First-principles data

* HfZrCo2H6 in Amm2: DFT-r2SCAN ΔHf -0.42 eV/atom
* YPtGa2Al4 in P4/mmm: DFT-r2SCAN bulk modulus B 105 GPa
* rhombohedral CoTi₃Se₆ in R3̄, rhombohedral: DFT-r2SCAN number of electrons in occupied 3d states per Co atom 7.7, band center ε_3d − EF of occupied Co states -2.11 eV, number of electrons in occupied 3d states per Ti atom 2.8, band center ε_3d − EF of occupied Ti states -3.05 eV, number of electrons in occupied 4p states per Se atom 4.6, band center ε_4p − EF of occupied Se states -3.71 eV
* 1T-SnS₂: optB88-vdW, Reuss's bound, as under hydrostatic pressure bulk modulus B 26 GPa [experimental value: bulk modulus = 29 GPa (berndtite, single crystal, linear P-V fit to 5 GPa, static compression)]
* Ag2CeN2 in P-3m1: DFT-PBEsol volume 14.6 Å³ per atom
* monoclinic TiTaW₃ in Cm, monoclinic: DFT-r2SCAN L* 79, a* (CIELAB colour) 1, CIELAB b* (+ yellow, − blue) 3, chroma in the CIE L*a*b* colour space 3
* tetragonal SrSc₄Zn₅ in P4/mmm, tetragonal: DFT-HSE06 (remark: doubtful: it includes the strain energy of another functional's geometry) ΔHf -0.31 eV/atom
* trigonal Rb₃As₂Br₆Cl₃ in P3̄m1, trigonal: r²SCAN+rVV10 absolute value of the nuclear quadrupole coupling constant of bromine 302 MHz, highest zero-field quadrupole resonance frequency of the Br nuclei 151 MHz, EFG Vzz (Cl) 13.9 ×10²¹ V/m², quadrupole asymmetry parameter for chlorine 0.01, absolute value of the nuclear quadrupole coupling constant of chlorine 27.5 MHz, highest zero-field quadrupole resonance frequency of the Cl nuclei 13.8 MHz
* tetragonal Ti₈GaC₄ in I4/m, tetragonal: DFT-r2SCAN volume 13.3 Å³ per atom
* Sr2PdSn6 in P-3m1: DFT-r2SCAN plasma frequency 4.90 eV, r.m.s. Fermi speed 8.27 ×10⁵ m/s, ρ0λ product 18.1 ×10⁻¹⁶ Ω m², min. plasma freq. 3.86 eV, largest principal value of ωp 5.35 eV, ρ × λ (best axis) 15.4 ×10⁻¹⁶ Ω m²
* tetragonal Ca₂Cu₃GaGe₄ in P4̄m2, tetragonal: DFT-r2SCAN ΔHf -0.39 eV/atom
* cubic Mo₃Re₂C in P4₁32, cubic: DFT-r2SCAN average Bader charge of Mo 0.82 e, average Bader charge of Re -0.47 e, average Bader charge of C -1.51 e
* YPt3Si in I4mm: DFT-r2SCAN electronic DOS at the Fermi energy 0.44 per eV per atom
* orthorhombic Zr₃Co₃Ga in Cmcm, orthorhombic: DFT-r2SCAN EFG Vzz (Ga) 10.6 ×10²¹ V/m², quadrupole asymmetry parameter for gallium 0.50, absolute value of the nuclear quadrupole coupling constant of gallium 43.7 MHz, highest zero-field quadrupole resonance frequency of the Ga nuclei 22.7 MHz
* hexagonal CrVS₄ in P6̄m2, hexagonal: r²SCAN+rVV10 one-dimensional rms displacement of Cr atoms at 298 K 0.077 angstrom, one-dimensional rms displacement of V atoms at 298 K 0.078 angstrom, one-dimensional rms displacement of S atoms at 298 K 0.085 angstrom
* tetragonal ZrWMo in I4mm, tetragonal: MACE-MPA-0 (machine-learned potential) stiffness matrix element C44 59.76 GPa, Voigt-Reuss-Hill Poisson ratio ν_VRH 0.343, longitudinal wave speed cL in a polycrystal 5.144 km/s, polycrystalline shear wave velocity 2.513 km/s, Debye temperature from elastic constants 321.9 K
* triclinic C₄H₁₂N₂O₁₃Sr₂ in P1̄, triclinic: DFT-HSE06 calculated lowest direct bandgap 4.97 eV, calculated band gap with SOC 4.97 eV
* monoclinic Ce₂TiReN₆ in P2₁/c, monoclinic: DFT-r2SCAN average Bader charge of Ce 2.10 e, average Bader charge of Ti 2.06 e, average Bader charge of Re 2.34 e, average Bader charge of N -1.43 e
* cubic MgHfIr₂ in Fm3̄m, cubic: DFT-r2SCAN absorptive part of the interband relative permittivity at 3 eV 11, absorptive part of the interband relative permittivity at 5 eV 14
* Fe3N in C2221: DFT-r2SCAN absorptive part of the interband relative permittivity at 0.5 eV 52, absorptive part of the interband relative permittivity at 0.75 eV 44, absorptive part of the interband relative permittivity at 1 eV 34, absorptive part of the interband relative permittivity at 1.25 eV 32, absorptive part of the interband relative permittivity at 1.5 eV 29, absorptive part of the interband relative permittivity at 2 eV 24
* tetragonal TaV₂Sn in P4/mmm, tetragonal: DFT-r2SCAN volume 16.8 Å³ per atom
* cubic K₂SnCl₆(100)/rhombohedral Al₂O₃(011̄2) heterojunction: r²SCAN+rVV10 with HSE06 band edges VBO (K₂SnCl₆ − Al₂O₃) -1.66 eV, CBO (K₂SnCl₆ − Al₂O₃) -6.16 eV
* monoclinic Sr₂C₂At in C2/c, monoclinic: r²SCAN+rVV10 electronic DOS at the Fermi energy 0.52 per eV per atom
* Nb₂SnC MAX phase: HSE06+D3 volume 15.0 Å³ per atom
* orthorhombic Cd₃TeSe₂ in Fdd2, orthorhombic: DFT-HSE06 calculated band gap 1.43 eV
* Ni2Co3Pd in P-6m2, -0.5% biaxial strain in the (11-20) plane: DFT-r2SCAN lowest ω_opt(Γ) (< 0 if imaginary) 65.05 cm-1
* Mn3Sn(PO4)6 in P1: DFT-HSE06 calculated band gap 0.77 eV
* Mn2GeS4 in I-42m: PBEsol+SOC largest local magnetic moment (spin contribution) 3.795 μB, magnitude of the largest atomic orbital magnetic moment 0.004 μB [experimental value: Mn2GeS4 (orthorhombic, Pnma): ordered moment = 4.7 μB (for Mn, 4.2 K)]
* orthorhombic perovskite GdGaO₃(110) on a monoclinic ScNbO₄(010) substrate, lattice match 2: r²SCAN+rVV10 work of interfacial separation 1.74 J/m², minimum distance across the interface d_min 2.06 angstrom, interface dipole (ID) -0.0847 eV
* Mn2(PO4)Cl in Pna21: r²SCAN+U one-dimensional rms displacement of Mn atoms at 298 K 0.099 angstrom, one-dimensional rms displacement of P atoms at 298 K 0.081 angstrom, one-dimensional rms displacement of O atoms at 298 K 0.108 angstrom, one-dimensional rms displacement of Cl atoms at 298 K 0.126 angstrom
* monoclinic Sn₃P₄ in C2/m, monoclinic: DFT-r2SCAN real part of the dielectric function at 633 nm 9.5, dielectric loss factor ε″ at 633 nm wavelength 21
* hexagonal HfZrAs in P6̄2m, hexagonal: DFT-r2SCAN absolute value of the nuclear quadrupole coupling constant of zirconium 21.9 MHz, highest zero-field quadrupole resonance frequency of the Zr nuclei 6.33 MHz